1. gold(III) oxide chloride (AuOCl) [R3̄], for T = 600 K: r2SCAN meta-GGA lattice thermal conductivity (κl) along [100] 1.8 W/(m·K), LTC along the b-axis 1.8 W/(m·K), lattice part of the thermal conductivity along c 1.6 W/(m·K)
2. Co₃Ni [P6₃/mmc]: r2SCAN meta-GGA volumetric mass density 9.22 g cm⁻³, E_compound − E_competing phases -9 meV per atom, cohesive energy (E_coh) 4.73 eV/atom, total DOS at the Fermi energy 0.50 per eV per atom
3. Zn₂BeO₃ [Imm2], Be monovacancy: r2SCAN with HSE06 band edges zero-phonon line for electron capture in charge state -1 1.73 eV, reorganization energy for electron capture by the q = -1 defect 0.67 eV, average phonon energy for electron capture in charge state -1 57 meV, Huang–Rhys factor S (lower bound, electron capture, q = -1) 11.6, classical energy barrier to non-radiative electron capture by the defect in charge state -1 0.42 eV, vertical emission energy for radiative electron capture by the -1 state 1.06 eV
4. BaRhAs [P2₁3]: r2SCAN+rVV10 unscreened free-carrier plasma energy ħω_p 2.23 eV, lowest plasmon energy ħω_pl 10.95 eV, solar absorptance at zero transmittance 52 %, luminous transmittance of a 10 nm thick film 28 %, ⟨ε2^inter⟩ (800–2500 nm) 23
5. Rb₂Y₂ZrS₆ [C2/m]: r2SCAN+rVV10 shifted to the HSE06 gap n(589 nm, E ⊥ ab) 2.22, refractive index along the a axis at 589 nm 2.41, nb(589 nm) 2.42
6. BaPb3S4 [Cmmm]: AM05 elastic Debye temperature θD 227.3 K
7. CuMgGe2O6 [C2/c]: r2SCAN meta-GGA CBM effective mass 6.80 m0
8. CaCuAl2 [Cmcm]: r2SCAN meta-GGA volume-normalised absorption cross-section of a small spherical particle in water over 400–700 nm 15 μm²/μm³, volume-normalised absorption cross-section of a small spherical particle in water over 700–1350 nm 6.5 μm²/μm³